* Sc₅TiIr₆ (Immm): r²SCAN conventional cell volume 391.9 Å³, number of atoms in the cell 24
* LaLuV₂O₈ (I-4m2): PET-MAD-S 1.6 (machine-learned potential) conventional cell volume 334.7 Å³, number of atoms in the cell 24
* UO₂Cl₂ (R-3m): LDA conventional cell volume (hexagonal axes, 15 atoms) 271.3 Å³
* RbTe (Pmma): r2SCAN+rVV10 conventional cell volume 299.8 Å³, number of atoms in the cell 8, volume per atom 37.48 Å³
* ScAgIn₂ (Fm-3m): r²SCAN conventional cell volume 339.4 Å³, number of formula units Z 4
* K₂CN₂ (C2/m): PBEsol conventional cell volume 176.0 Å³, number of formula units Z 2
* SrPdNiSi₅ (Imm2): PET-OMat-S (machine-learned potential) conventional cell volume 270.9 Å³, number of formula units Z 2, volume per atom 16.93 Å³
* HfMo₃C₂N₂ (C2/m): HISS conventional cell volume 168.7 Å³, number of formula units Z 2, volume per atom 10.55 Å³
* MgHfAu₂Si₂ (P-6m2): MACE-MPA-0 (machine-learned potential) conventional cell volume 104.9 Å³, number of atoms in the cell 6, volume per atom 17.48 Å³
* ThMn₂SiC (Cmcm): r²SCAN conventional cell volume (20 atoms) 314.2 Å³
* CrSnS₄ (Cmmm): PBE conventional cell volume (Z = 2) 250.0 Å³
* ZnWO₄ (C2/m): r²SCAN conventional cell volume 307.7 Å³, number of formula units Z 4
* Zr5Al2C3 (R-3m): r²SCAN conventional cell volume (hexagonal axes) 496.9 Å³, number of atoms in the cell 30
* Rb2AsS3 (P21/c): r²SCAN conventional cell volume (Z = 8) 1719 Å³, volume per atom 35.82 Å³
* Cd₂ZnHgTe₄ (Pmm2): r²SCAN conventional cell volume (8 atoms) 268.1 Å³
* NiAg₈In₅ (Amm2): PBEsol conventional cell volume 504.2 Å³, number of atoms in the cell 28
* NiTeSe (Pmn2₁): r2SCAN+D4 conventional cell volume (Z = 2) 124.2 Å³
* EuAgTeF (P4/nmm): SOGGA conventional cell volume 165.4 Å³, number of formula units Z 2
* NaAlOSe (Pmm2): PBE+D3(BJ) conventional cell volume (4 atoms) 76.47 Å³
* AlZr₄N₃ (Pm-3m): r²SCAN conventional cell volume (Z = 1) 113.0 Å³, volume per atom 14.12 Å³
* Ag₃Au₂In (Pmmm): r²SCAN conventional cell volume 108.7 Å³, number of atoms in the cell 6, volume per atom 18.11 Å³
* ZrPd₇Al₂ (I4/mmm): r²SCAN conventional cell volume (Z = 2) 320.8 Å³
* Mn₂PtSe₆ (C2/m): r2SCAN+rVV10 conventional cell volume (18 atoms) 397.1 Å³
* LiBiCl₄ (C2/m): PBE+D3(BJ) conventional cell volume (12 atoms) 307.8 Å³, volume per atom 25.65 Å³
* ZrSeS (P21/m): r2SCAN+rVV10 conventional cell volume (6 atoms) 146.4 Å³, volume per atom 24.40 Å³
* NdFeO₃ perovskite: PBE+U conventional cell volume 244.0 Å³, number of formula units Z 4, volume per atom 12.20 Å³
* CdIn₂SnO₆ (P-3m1): rev-vdW-DF2 conventional cell volume (Z = 1) 136.9 Å³, volume per atom 13.69 Å³
* Rb₂Sn₂BrF₅ (Cm): HSE06 conventional cell volume (20 atoms) 540.6 Å³
* AgHg₂AlS₄ (I-42m): r2SCAN+D4 conventional cell volume 372.1 Å³, number of formula units Z 2, volume per atom 23.26 Å³
* WPt₄SSe₉ (P3m1): r2SCAN+rVV10 conventional cell volume (15 atoms) 322.9 Å³, volume per atom 21.52 Å³
* BaMnRuH₆ (Cc): r²SCAN conventional cell volume 411.5 Å³, number of atoms in the cell 36
* YRuGaSb₃ (P4/nmm): r2SCAN+rVV10 conventional cell volume (Z = 2) 263.3 Å³